Simulation summary

a-N<sub>0.5714</sub>Si<sub>0.4286</sub>, Bi<sub>Si</sub>, mean across sites by HSE06 (remark: this method failed its lab check in oxides; a learned potential made the glass) -> effective Hubbard correlation energy U of the defect in the 0 charge state 0.51 eV
a-N<sub>40</sub>O<sub>20</sub>Si<sub>40</sub>, Pd<sub>Si</sub>, mean across sites by HSE06 (remark: this method failed its lab check in oxides; a learned potential made the glass; only 1 of 6 sites gave a value) -> effective Hubbard correlation energy U of the defect in the -1 charge state 1.32 eV
amorphous SiO2, Ir on Si's site, mean over sites by HSE06 (remark: this method failed its lab check; a learned potential made the glass; HSE06 spreads holes too much in silica) -> effective Hubbard correlation energy U of the defect in the 0 charge state 2.51 eV, effective Hubbard correlation energy U of the defect in the -1 charge state 2.05 eV
a-Al<sub>25</sub>Hf<sub>12.5</sub>O<sub>62.5</sub>, Sn<sub>Hf</sub>, mean across sites by HSE06 (remark: this method failed its lab check; a learned potential made the glass) -> effective Hubbard correlation energy U of the defect in the -1 charge state -0.73 eV
amorphous TeO2, O vacancy, mean over sites by HSE06 (remark: this method failed its lab check; a learned potential made the glass) -> effective Hubbard correlation energy U of the defect in the +1 charge state -0.90 eV, effective Hubbard correlation energy U of the defect in the 0 charge state 1.39 eV, effective Hubbard correlation energy U of the defect in the -1 charge state -0.92 eV
amorphous In2O3, S on O's site, mean over sites by HSE06 (remark: this method failed its lab check; a learned potential made the glass) -> effective Hubbard correlation energy U of the defect in the +1 charge state -1.52 eV
a-La<sub>40</sub>O<sub>60</sub>, Al<sub>i</sub>, mean across sites by HSE06 (remark: this method failed its lab check; a learned potential made the glass; only 1 of 4 sites gave a value) -> effective Hubbard correlation energy U of the defect in the +2 charge state -0.93 eV
a-Nb<sub>28.57</sub>O<sub>71.43</sub>, H<sub>O</sub>, mean across sites by HSE06 (remark: this method failed its lab check; a learned potential made the glass; only 3 of 6 sites gave a value) -> effective Hubbard correlation energy U of the defect in the 0 charge state 0.11 eV